When CrP2O6 (C2/c) is calculated with r²SCAN+U, the critical temperature for antiferromagnetic order is 16 K, the magnetic transition temperature from mean-field theory (MFT) is 50 K, the Curie–Weiss θ is -49 K, the magnon band width is 6.6 meV, the speed of the fastest magnons is 2.3 km/s and the velocity of the slowest spin waves is 1.1 km/s.
When MnAgRbSe₂ (Cmme) is calculated with r2SCAN meta-GGA, the critical temperature for antiferromagnetic order is 202 K, the magnetic transition temperature from mean-field theory (MFT) is 855 K, the Curie–Weiss θ is -899 K, the magnon band width is 91 meV, the speed of the fastest magnons is 42 km/s and the velocity of the slowest spin waves is 11 km/s.
When CoSF (P2/m) is calculated with r2SCAN meta-GGA, the critical temperature for antiferromagnetic order is 81 K, the magnetic transition temperature from mean-field theory (MFT) is 116 K, the Curie–Weiss θ is -24 K, the magnon band width is 73 meV, the speed of the fastest magnons is 11 km/s and the velocity of the slowest spin waves is 3.1 km/s.
We ran r2SCAN meta-GGA on IrAg₃Br₂F₆ (C2/m) and found that its critical temperature for antiferromagnetic order is 34 K, its magnetic transition temperature from mean-field theory (MFT) is 50 K, its Curie–Weiss θ is -59 K, its magnon band width is 15 meV, its speed of the fastest magnons is 15 km/s and its velocity of the slowest spin waves is 4.0 km/s.
When IrCoZr₂ (Amm2) is calculated with r2SCAN meta-GGA, the critical temperature for antiferromagnetic order is 261 K, the magnetic transition temperature from mean-field theory (MFT) is 375 K and the Curie–Weiss θ is 160 K.
When La4Cu6MnS10 (P-1) is calculated with r2SCAN meta-GGA, the critical temperature for antiferromagnetic order is 10 K, the magnetic transition temperature from mean-field theory (MFT) is 14 K, the Curie–Weiss θ is -14 K, the magnon band width is 1.5 meV, the speed of the fastest magnons is 1.2 km/s and the velocity of the slowest spin waves is 0.61 km/s.
When WMn₂O₅ (C2/c) is calculated with r²SCAN+U, the critical temperature for antiferromagnetic order is 23 K, the magnetic transition temperature from mean-field theory (MFT) is 58 K, the Curie–Weiss θ is -89 K, the magnon band width is 7.0 meV, the speed of the fastest magnons is 2.0 km/s and the velocity of the slowest spin waves is 0.33 km/s.
We ran r²SCAN+U on PdCuO₃ (Cmmm) and found that its critical temperature for antiferromagnetic order is 84 K, its magnetic transition temperature from mean-field theory (MFT) is 110 K, its magnon band width is 76 meV, its speed of the fastest magnons is 20 km/s and its velocity of the slowest spin waves is 14 km/s.
When SnVTi (I4/mmm) is calculated with r2SCAN meta-GGA (remark: The state that began with all its spins parallel has lost its moments, and lies 75 meV per spin above this order in r2SCAN, which is far less than parallel spins do in the model. So its spins don't follow the model, and none of these values can be relied on), the critical temperature for antiferromagnetic order is 599 K, the magnetic transition temperature from mean-field theory (MFT) is 1160 K and the Curie–Weiss θ is -1720 K.
We ran r²SCAN+U on sodium trifluoromanganate (R3c) and found that its critical temperature for antiferromagnetic order is 58 K, its magnetic transition temperature from mean-field theory (MFT) is 81 K, its Curie–Weiss θ is -81 K, its magnon band width is 8.3 meV and its speed of the fastest magnons is 3.0 km/s. Experiment gives NaMnF3 (Pnma) a Néel temperature of 66.3 K (heat capacity). Experiment gives NaMnF3 (distorted perovskite, Pnma) a Curie-Weiss temperature of -117 K (from high-temperature susceptibility).
When Gd₂NCl₃ (Pbcn) is calculated with r2SCAN meta-GGA, the critical temperature for antiferromagnetic order is 2.8 K, the magnetic transition temperature from mean-field theory (MFT) is 7.9 K, the Curie–Weiss θ is -5.7 K, the magnon band width is 0.69 meV and the speed of the fastest magnons is 0.27 km/s.
When Rh₄FeCuSe₈ (F-43m) is calculated with r2SCAN meta-GGA (remark: With all its spins parallel, the crystal lies 88 meV per spin above this order in r2SCAN, which is far more than in the model. So its spins don't follow the model, and none of these values can be relied on), the critical temperature for antiferromagnetic order is 93 K, the magnetic transition temperature from mean-field theory (MFT) is 128 K, the Curie–Weiss θ is -209 K and the magnon band width is 20 meV.